We ran r2SCAN+rVV10 on a film of NiSb2(010) on TiSi2(021) [Cmcm] and found that its interfacial work of separation is 1.63 J/m2, its minimum interfacial distance is 2.28 Å and its work function difference (NiSb2 minus TiSi2) is -0.28 eV. When a film of Al(110) on GaAs(111)A, coincidence cell 4 is calculated with r2SCAN+rVV10 (remark: this method failed a lab check: work of separation), the interfacial work of separation is 1.34 J/m2. We ran r2SCAN+rVV10 on a film of NaCl(110) on YScO3(100) and found that its interfacial work of separation is 0.924 J/m2, its minimum interfacial distance is 2.18 Å and its interface dipole Δ is -0.769 eV. We ran r2SCAN+rVV10 on a film of TiO2(110) [P42/mnm] on CdCN2(01-12) and found that its interfacial work of separation is 0.626 J/m2, its minimum interfacial distance is 1.99 Å and its interface dipole Δ is 1.07 eV. We ran r2SCAN+rVV10 on a film of ScSe(100) on InGaSb2(001) [zincblende (100)] (remark: this method failed a lab check: work of separation) and found that its interfacial work of separation is 0.83 J/m2. We ran r2SCAN+rVV10 on a film of Ca2Si(001) on MnS(100) and found that its interfacial work of separation is 1.06 J/m2, its minimum interfacial distance is 2.45 Å and its interface dipole Δ is -0.72 eV. When Fd-3m LuIr2(111) on Pm-3m MgAg(111), fit 2 is calculated with r2SCAN+rVV10, the interfacial work of separation is 2.85 J/m2, the minimum interfacial distance is 2.61 Å and the work function difference (LuIr2 minus MgAg) is 2.10 eV. We ran r2SCAN+rVV10 on a film of tetragonal MoO2(001) on PtS(101) (remark: this method failed a lab check: work of separation) and found that its interfacial work of separation is 1.36 J/m2.